First-principles data

## AlGeP (space group P3m1), electrons
r2SCAN+SOC results
remark: The undoped crystal's own electrons and holes change the coefficient by 10 μV/K or more up to 10¹⁸ per cm³ at 900 K, and the second set's often at heavier doping and lower temperature too. Those values hang on the gap, and on giving electrons and holes the same relaxation time. r2SCAN usually makes a gap too narrow. HSE06 gives these bands a gap of 1.20 eV
peak relaxation-time-normalized power factor at 300 K: 15 ×10¹⁰ W/(m K² s)
peak relaxation-time-normalized power factor at 600 K: 44 ×10¹⁰ W/(m K² s)
peak relaxation-time-normalized power factor at 900 K: 86 ×10¹⁰ W/(m K² s)

## trigonal N₂SrZn₂ (space group P3̄m1), mobile electrons
HSE06+SOC results
peak relaxation-time-normalized power factor at 300 K: 1.6 ×10¹⁰ W/(m K² s)
peak relaxation-time-normalized power factor at 600 K: 4.4 ×10¹⁰ W/(m K² s)
peak relaxation-time-normalized power factor at 900 K: 7.9 ×10¹⁰ W/(m K² s)

## tetragonal Br₅Sn₂Tl (space group I4/mcm), mobile electrons
HSE06+SOC results
maximum PF/τ at 600 K with a Seebeck coefficient of at least 100 μV/K in magnitude: 19 ×10¹⁰ W/(m K² s)

## RhAsTe (space group P213), electrons
HSE06+SOC results
peak relaxation-time-normalized power factor at 300 K: 23 ×10¹⁰ W/(m K² s)
peak relaxation-time-normalized power factor at 600 K: 66 ×10¹⁰ W/(m K² s)
peak relaxation-time-normalized power factor at 900 K: 110 ×10¹⁰ W/(m K² s)

## ZnBeTe2 (space group P-4m2), electrons
r2SCAN+SOC results
maximum PF/τ at 300 K with a Seebeck coefficient of at least 100 μV/K in magnitude: 2.2 ×10¹⁰ W/(m K² s)
maximum PF/τ at 600 K with a Seebeck coefficient of at least 100 μV/K in magnitude: 41 ×10¹⁰ W/(m K² s)

## BeSnN2 (space group Pna21), electrons
HSE06+SOC results
peak relaxation-time-normalized power factor at 300 K: 2.0 ×10¹⁰ W/(m K² s)
peak relaxation-time-normalized power factor at 600 K: 5.5 ×10¹⁰ W/(m K² s)
peak relaxation-time-normalized power factor at 900 K: 9.9 ×10¹⁰ W/(m K² s)

## monoclinic Al₂InN₃ (space group Cc), mobile electrons
HSE06+SOC results
peak relaxation-time-normalized power factor at 300 K: 2.1 ×10¹⁰ W/(m K² s)
peak relaxation-time-normalized power factor at 600 K: 5.7 ×10¹⁰ W/(m K² s)
peak relaxation-time-normalized power factor at 900 K: 10 ×10¹⁰ W/(m K² s)

## trigonal tellurium, holes
r2SCAN+SOC results
remark: The undoped crystal's own electrons and holes change the coefficient by 10 μV/K or more up to 10¹⁸ per cm³ at 300 K, up to 10¹⁹ at 600 K and up to 10²⁰ at 900 K, and the second set's often at heavier doping and lower temperature too. Those values hang on the gap, and on giving electrons and holes the same relaxation time. r2SCAN usually makes a gap too narrow. HSE06 gives these bands a gap of 0.37 eV
maximum PF/τ at 300 K with a Seebeck coefficient of at least 100 μV/K in magnitude: 16 ×10¹⁰ W/(m K² s)

## trigonal HgMgSe₂ (space group P3m1), mobile electrons
r2SCAN+SOC results
remark: The undoped crystal's own electrons and holes change the coefficient by 10 μV/K or more up to 10¹⁸ per cm³ at 900 K, and the second set's often at heavier doping and lower temperature too. Those values hang on the gap, and on giving electrons and holes the same relaxation time. r2SCAN usually makes a gap too narrow. HSE06 gives these bands a gap of 1.03 eV
peak relaxation-time-normalized power factor at 300 K: 1.2 ×10¹⁰ W/(m K² s)
peak relaxation-time-normalized power factor at 600 K: 3.2 ×10¹⁰ W/(m K² s)
peak relaxation-time-normalized power factor at 900 K: 5.9 ×10¹⁰ W/(m K² s)

## monoclinic Bi₃S₆Sb (space group P2₁/m), holes
HSE06+SOC results
peak relaxation-time-normalized power factor at 300 K: 9.2 ×10¹⁰ W/(m K² s)
peak relaxation-time-normalized power factor at 600 K: 17 ×10¹⁰ W/(m K² s)
peak relaxation-time-normalized power factor at 900 K: 22 ×10¹⁰ W/(m K² s)

## orthorhombic zinc orthotitanate (Zn₂TiO₄) (space group Imma), holes
HSE06+SOC results
peak relaxation-time-normalized power factor at 300 K: 6.1 ×10¹⁰ W/(m K² s)
peak relaxation-time-normalized power factor at 600 K: 19 ×10¹⁰ W/(m K² s)
peak relaxation-time-normalized power factor at 900 K: 35 ×10¹⁰ W/(m K² s)

## InSb2Se (space group C2/m), electrons
HSE06+SOC results
peak relaxation-time-normalized power factor at 300 K: 9.7 ×10¹⁰ W/(m K² s)
peak relaxation-time-normalized power factor at 600 K: 23 ×10¹⁰ W/(m K² s)
peak relaxation-time-normalized power factor at 900 K: 37 ×10¹⁰ W/(m K² s)

## ReO3-type uranium(VI) oxide, holes
r2SCAN+SOC results
remark: The undoped crystal's own electrons and holes change the coefficient by 10 μV/K or more up to 10¹⁸ per cm³ at 900 K, and the second set's often at heavier doping and lower temperature too. Those values hang on the gap, and on giving electrons and holes the same relaxation time. r2SCAN usually makes a gap too narrow. HSE06 gives these bands a gap of 2.39 eV
peak relaxation-time-normalized power factor at 300 K: 7.4 ×10¹⁰ W/(m K² s)
peak relaxation-time-normalized power factor at 600 K: 20 ×10¹⁰ W/(m K² s)
peak relaxation-time-normalized power factor at 900 K: 36 ×10¹⁰ W/(m K² s)

## ZnInAlSe4 (space group I-4), electrons
HSE06+SOC results
maximum PF/τ at 300 K with a Seebeck coefficient of at least 100 μV/K in magnitude: 1.7 ×10¹⁰ W/(m K² s)
maximum PF/τ at 600 K with a Seebeck coefficient of at least 100 μV/K in magnitude: 4.8 ×10¹⁰ W/(m K² s)
maximum PF/τ at 900 K with a Seebeck coefficient of at least 100 μV/K in magnitude: 15 ×10¹⁰ W/(m K² s)

## tetragonal BaCu₂F₂Se₂Sr (space group P4mm), mobile electrons
HSE06+SOC results
maximum PF/τ at 300 K with a Seebeck coefficient of at least 100 μV/K in magnitude: 2.4 ×10¹⁰ W/(m K² s)

## CaZnGe (space group P-6m2), holes
r2SCAN+SOC results
remark: The undoped crystal's own electrons and holes change the coefficient by 10 μV/K or more up to 10²¹ per cm³ at 300 K, up to 10²¹ at 600 K and up to 10²¹ at 900 K, and the second set's often at heavier doping and lower temperature too. Those values, of which some even have their sign reversed, hang on the overlap, and on giving electrons and holes the same relaxation time. r2SCAN can close a real gap. HSE06 gives these bands no gap
peak relaxation-time-normalized power factor at 900 K: 4.0 ×10¹⁰ W/(m K² s)

## ZrMo2O8 (space group C2/m), electrons
r2SCAN+SOC results
maximum PF/τ at 300 K with a Seebeck coefficient of at least 100 μV/K in magnitude: 7.2 ×10¹⁰ W/(m K² s)

## orthorhombic sodium selenate (Na₂SeO₄) (space group Fddd), holes
HSE06+SOC results
remark: The holes are so heavy that they may hop rather than move in bands, which the calculation assumes
peak relaxation-time-normalized power factor at 300 K: 14 ×10¹⁰ W/(m K² s)
peak relaxation-time-normalized power factor at 600 K: 16 ×10¹⁰ W/(m K² s)
peak relaxation-time-normalized power factor at 900 K: 16 ×10¹⁰ W/(m K² s)

## chalcopyrite BCuS₂, mobile electrons
r2SCAN+SOC results
maximum PF/τ at 300 K with a Seebeck coefficient of at least 100 μV/K in magnitude: 3.0 ×10¹⁰ W/(m K² s)
maximum PF/τ at 600 K with a Seebeck coefficient of at least 100 μV/K in magnitude: 34 ×10¹⁰ W/(m K² s)

## cubic Ca₆O₈Ti (space group Fm3̄m), mobile electrons
r2SCAN+SOC results
peak relaxation-time-normalized power factor at 300 K: 14 ×10¹⁰ W/(m K² s)
peak relaxation-time-normalized power factor at 600 K: 26 ×10¹⁰ W/(m K² s)
peak relaxation-time-normalized power factor at 900 K: 26 ×10¹⁰ W/(m K² s)

## orthorhombic As₂Ca₃InN (space group Immm), mobile electrons
r2SCAN+SOC results
remark: The undoped crystal's own electrons and holes change the coefficient by 10 μV/K or more up to 10¹⁸ per cm³ at 300 K, up to 10¹⁹ at 600 K and up to 10²⁰ at 900 K, and the second set's often at heavier doping and lower temperature too. Those values hang on the gap, and on giving electrons and holes the same relaxation time. r2SCAN usually makes a gap too narrow. HSE06 gives these bands a gap of 0.02 eV
peak relaxation-time-normalized power factor at 300 K: 4.5 ×10¹⁰ W/(m K² s)
peak relaxation-time-normalized power factor at 600 K: 16 ×10¹⁰ W/(m K² s)
peak relaxation-time-normalized power factor at 900 K: 29 ×10¹⁰ W/(m K² s)

## hexagonal lithium peroxide (Li₂O₂) (space group P6̄2m), mobile electrons
HSE06+SOC results
peak relaxation-time-normalized power factor at 300 K: 38 ×10¹⁰ W/(m K² s)
peak relaxation-time-normalized power factor at 600 K: 110 ×10¹⁰ W/(m K² s)
peak relaxation-time-normalized power factor at 900 K: 180 ×10¹⁰ W/(m K² s)

## YbPo (space group Fm-3m), electrons
HSE06+SOC results
peak relaxation-time-normalized power factor at 300 K: 9.2 ×10¹⁰ W/(m K² s)
peak relaxation-time-normalized power factor at 600 K: 24 ×10¹⁰ W/(m K² s)
peak relaxation-time-normalized power factor at 900 K: 44 ×10¹⁰ W/(m K² s)

## monoclinic BiO₄Y (space group P2₁/c), mobile electrons
HSE06+SOC results
peak relaxation-time-normalized power factor at 300 K: 2.6 ×10¹⁰ W/(m K² s)
peak relaxation-time-normalized power factor at 600 K: 7.0 ×10¹⁰ W/(m K² s)
peak relaxation-time-normalized power factor at 900 K: 12 ×10¹⁰ W/(m K² s)

## vacancy-ordered double perovskite caesium hafnium iodide, holes
HSE06+SOC results
maximum PF/τ at 300 K with a Seebeck coefficient of at least 100 μV/K in magnitude: 19 ×10¹⁰ W/(m K² s)

## chalcopyrite BCuSe₂, mobile electrons
HSE06+SOC results
maximum PF/τ at 300 K with a Seebeck coefficient of at least 100 μV/K in magnitude: 2.8 ×10¹⁰ W/(m K² s)
maximum PF/τ at 600 K with a Seebeck coefficient of at least 100 μV/K in magnitude: 31 ×10¹⁰ W/(m K² s)

## tetragonal H₄K₂Pt (space group P4₂/mnm), mobile electrons
r2SCAN+SOC results
peak relaxation-time-normalized power factor at 300 K: 16 ×10¹⁰ W/(m K² s)
peak relaxation-time-normalized power factor at 600 K: 34 ×10¹⁰ W/(m K² s)
peak relaxation-time-normalized power factor at 900 K: 47 ×10¹⁰ W/(m K² s)

## TmP (space group Fm-3m), holes
r2SCAN+SOC results
remark: The undoped crystal's own electrons and holes change the coefficient by 10 μV/K or more up to 10²¹ per cm³ at 300 K, up to 10²¹ at 600 K and up to 10²¹ at 900 K, and the second set's often at heavier doping and lower temperature too. Those values, of which some even have their sign reversed, hang on the overlap, and on giving electrons and holes the same relaxation time. r2SCAN can close a real gap. In the DFT code and without spin-orbit coupling, HSE06 gives these bands no gap
peak relaxation-time-normalized power factor at 300 K: 0.58 ×10¹⁰ W/(m K² s)
peak relaxation-time-normalized power factor at 600 K: 2.6 ×10¹⁰ W/(m K² s)
peak relaxation-time-normalized power factor at 900 K: 5.5 ×10¹⁰ W/(m K² s)

## monoclinic diselenium pentoxide (Se₂O₅) (space group P2₁/c), mobile electrons
r2SCAN+SOC results
peak relaxation-time-normalized power factor at 300 K: 23 ×10¹⁰ W/(m K² s)
peak relaxation-time-normalized power factor at 600 K: 48 ×10¹⁰ W/(m K² s)
peak relaxation-time-normalized power factor at 900 K: 66 ×10¹⁰ W/(m K² s)

## antifluorite sodium sulphide, mobile electrons
HSE06+SOC results
peak relaxation-time-normalized power factor at 300 K: 2.3 ×10¹⁰ W/(m K² s)
peak relaxation-time-normalized power factor at 600 K: 6.3 ×10¹⁰ W/(m K² s)
peak relaxation-time-normalized power factor at 900 K: 11 ×10¹⁰ W/(m K² s)

## InP5 (space group Pmc21), holes
r2SCAN+SOC results
remark: The undoped crystal's own electrons and holes change the coefficient by 10 μV/K or more up to 10¹⁸ per cm³ at 600 K and up to 10¹⁹ at 900 K, and the second set's often at heavier doping and lower temperature too. Those values hang on the gap, and on giving electrons and holes the same relaxation time. r2SCAN usually makes a gap too narrow. HSE06 gives these bands a gap of 0.90 eV
maximum PF/τ at 300 K with a Seebeck coefficient of at least 100 μV/K in magnitude: 8.4 ×10¹⁰ W/(m K² s)

## orthorhombic cesium permanganate (CsMnO₄) (space group Pnma), mobile electrons
HSE06+SOC results
remark: The electrons are so heavy that they may hop rather than move in bands, which the calculation assumes
peak relaxation-time-normalized power factor at 300 K: 9.7 ×10¹⁰ W/(m K² s)
peak relaxation-time-normalized power factor at 600 K: 10 ×10¹⁰ W/(m K² s)
peak relaxation-time-normalized power factor at 900 K: 9.1 ×10¹⁰ W/(m K² s)